First-principles data

compound & symmetry & theory & result \\
\hline
HfTi$_2$V$_3$N$_6$ & C2/m & r2SCAN meta-GGA & cell volume V 227.2 Å³; number of atoms in the cell 24 \\
Ti$_5$Mn$_7$ & P$\bar{3}$m1 & r2SCAN meta-GGA & cell volume V 172.1 Å³; number of atoms in the cell 12 \\
W3S2Se4 & P3m1 & r2SCAN+rVV10 & cell volume V 178.4 Å³; number of formula units Z 1; volume per atom 19.82 Å³ \\
TiSi2O6 & C222 & r2SCAN meta-GGA & cell volume V 280.2 Å³; number of atoms in the cell 18 \\
SrPtSO6 & P312 & MACE-MPA-0 (machine-learned potential) & cell volume V (9 atoms) 117.1 Å³; volume per atom 13.01 Å³ \\
NaInClBr & P4mm & DFT (PBEsol) & cell volume V (4 atoms) 101.7 Å³ \\
Sc$_3$CoIn$_2$ & P4/mmm & MACE-MPA-0 (machine-learned potential) & cell volume V 120.4 Å³; number of formula units Z 1 \\
Ag2CO3 & P21/m & HISS & cell volume V (12 atoms) 160.5 Å³; volume per atom 13.37 Å³ \\
La2Zn5Sn & Cmcm & r2SCAN meta-GGA & cell volume V 690.9 Å³; number of formula units Z 4 \\
V$_5$F$_{12}$ & P2 & r2SCAN+U & cell volume V (Z = 1) 206.7 Å³; volume per atom 12.16 Å³ \\
MgPb$_3$S$_2$Se$_2$ & R3m & DFT (PBEsol) & cell volume V (hexagonal axes, 24 atoms) 599.8 Å³; volume per atom 24.99 Å³ \\
Sr$_2$SbAs & P31m & r2SCAN meta-GGA & cell volume V 410.8 Å³; number of formula units Z 3 \\
YMo$_5$ & Cmcm & r2SCAN meta-GGA & cell volume V (Z = 24) 2652 Å³ \\
rock-salt CsI & - & PET-OMAD-S (machine-learned potential) & cell volume V 444.4 Å³; number of atoms in the cell 8 \\
ZrTaAu$_8$ & Cmmm & DFT-LDA & cell volume V (Z = 2) 339.5 Å³ \\
CdZnTe$_2$ & R3m & DFT (PBEsol) & cell volume V (hexagonal axes) 369.0 Å³; number of formula units Z 3 \\
CsLiCdO$_2$ & P3m1 & MACE-MPA-0 (machine-learned potential) & cell volume V 87.53 Å³; number of atoms in the cell 5 \\
DyMgCu$_4$ & F$\bar{4}$3m & r2SCAN meta-GGA & cell volume V (24 atoms) 365.5 Å³ \\
HfZrSi$_2$As$_2$ & P4mm & DFT (PBEsol) & cell volume V 104.6 Å³; number of formula units Z 1 \\
IrNiSi & P42/mmc & r2SCAN+rVV10 & cell volume V 80.62 Å³; number of atoms in the cell 6 \\
Pd5Sn2 & P4/mmm & mBEEF & cell volume V (Z = 1) 119.2 Å³ \\
HgZn$_2$S$_3$ & R3m & DFT-LDA & cell volume V (hexagonal axes, 18 atoms) 376.9 Å³ \\
Fe$_4$Cu$_5$ & I4/mmm & DFT (PBEsol) & cell volume V 204.1 Å³; number of atoms in the cell 18 \\
NiV$_2$S$_6$ & C2/m & r2SCAN+D3(BJ) & cell volume V 298.8 Å³; number of formula units Z 2; volume per atom 16.60 Å³ \\